Simulation summary

According to PBEsol+DMFT, Nb4Ga3 (I4/mmm) has a max. long-lived d moment (PM state) of 0.134 Bohr magnetons, a largest instantaneous d-shell magnetic moment of 1.745 Bohr magnetons and a quasiparticle mass enhancement 1/Z of 1.105. At the PBEsol+DMFT level, rhombohedral LiRuF6 (R-3) shows a max. long-lived d moment (PM state) of 2.620 Bohr magnetons and a largest instantaneous d-shell magnetic moment of 2.848 Bohr magnetons. According to PBEsol+DMFT, post-perovskite ferric oxide has a max. long-lived d moment (PM state) of 4.744 Bohr magnetons and a largest instantaneous d-shell magnetic moment of 4.767 Bohr magnetons. According to PBEsol+DMFT, Ti3MoAl2 (Cmmm) has a max. long-lived d moment (PM state) of 0.089 Bohr magnetons, a largest instantaneous d-shell magnetic moment of 1.706 Bohr magnetons and a quasiparticle mass enhancement 1/Z of 1.163. At the PBEsol+DMFT level, fct iron platinum shows a max. long-lived d moment (PM state) of 2.556 Bohr magnetons and a largest instantaneous d-shell magnetic moment of 2.796 Bohr magnetons. According to PBEsol+DMFT, cubic FeNi3S4 (P-43m) (+3% biaxial strain in (001), no Poisson relaxation) has a max. long-lived d moment (PM state) of 0.721 Bohr magnetons, a largest instantaneous d-shell magnetic moment of 1.924 Bohr magnetons and a quasiparticle mass enhancement 1/Z of 1.653. At the PBEsol+DMFT level, triclinic Pt4PdNi7 (P-1) shows a max. long-lived d moment (PM state) of 0.387 Bohr magnetons, a largest instantaneous d-shell magnetic moment of 1.062 Bohr magnetons and a quasiparticle mass enhancement 1/Z of 1.921. According to PBEsol+DMFT, tetragonal RhNi3 (I4/mmm) has a max. long-lived d moment (PM state) of 0.255 Bohr magnetons, a largest instantaneous d-shell magnetic moment of 1.233 Bohr magnetons and a quasiparticle mass enhancement 1/Z of 1.778. According to PBEsol+DMFT, monoclinic Ag2Cr2SnS6 (C2/m) has a max. long-lived d moment (PM state) of 3.110 Bohr magnetons and a largest instantaneous d-shell magnetic moment of 3.323 Bohr magnetons. According to PBEsol+DMFT, Fe3Pd2Ni (Imma) has a max. long-lived d moment (PM state) of 2.683 Bohr magnetons and a largest instantaneous d-shell magnetic moment of 2.854 Bohr magnetons. According to PBEsol+DMFT, orthorhombic CuSiO3 (copper metasilicate) (Pmma) (ε_[010] = +1.5%, uniaxial) (remark: not the ground state) has a max. long-lived d moment (PM state) of 0.859 Bohr magnetons and a largest instantaneous d-shell magnetic moment of 0.938 Bohr magnetons. At the PBEsol+DMFT level, a (001)-oriented tetragonal MnGaGe surface (I4/mmm) (film thickness 11.5 Å) shows a max. long-lived d moment (PM state) of 2.169 Bohr magnetons and a largest instantaneous d-shell magnetic moment of 2.745 Bohr magnetons.